Within r2SCAN, Zr2Rh in Pnma is found to have a bare Drude plasma energy of 3.17 eV, a lowest principal unscreened plasma frequency of 2.49 eV, a first (lowest) plasmon energy of 14.30 eV, a solar absorptance of an opaque sample of 45 %, a light transmittance τ$_v$ of a 10 nm layer of 25 % and a width of the hyperbolic frequency range of 0.00 eV.